Simulation summary

- AuCu₃, (111) thin film, approximately 11 Å thick: PBE+D3 work function 4.97 eV
- HfZrN2 (space group I41/amd), (001) surface, 4.6 Å film: r2SCAN work function 2.72 eV